Simulation summary

[PBEsol] Ge₂BiSbSe₅ (Cm, No. 8): lowest optical phonon frequency at Γ (imaginary shown as negative) = -37.22 1/cm
[r2SCAN] VCo₂Ir (P4/mmm, No. 123): N(E_F) including spin-orbit coupling = 0.65 per eV per atom, cohesive energy with SOC = 5.29 eV atom⁻¹
[r²SCAN-L] ordered TiIn₁.₅Al₁.₅ (Pmmm, No. 47): near-Fermi-level density of states (DOS, window half-width ≈ 0.4 eV) = 0.633 states/eV per atom
[HSE06] RbGeBi (P6₃mc, No. 186) (remark: doubtful: it includes the strain energy of another functional's geometry): ΔE_f = -0.17 eV atom⁻¹
[r2SCAN] Ag₃BiSe₄ (I4̄2m, No. 121): unit cell dimension a = 6.104 angstrom, cell length c = 12.15 angstrom, ρ = 6.227 g/cm³, mean nearest-neighbour (NN) spacing = 2.625 angstrom, shortest Se nearest-neighbour distance = 2.611 angstrom, d_max from Se to its first coordination shell = 2.713 angstrom
[HSE06] RbBa₂Mg₂F₉ (R3m, No. 160): calculated energy band gap = 9.47 eV
[r²SCAN+rVV10] C₁₀H₇N₃O (P1̄, No. 2): electron m* at 18° relative to [11̄0] = 1.7 m0, electron m* at 10° relative to [110] = 6.9 m0, electron effective mass at 3° from c* = 38 m0
[SG4] L12 Pt₃In(311) surface, t_film = 6.0 Å: workfunction = 4.82 eV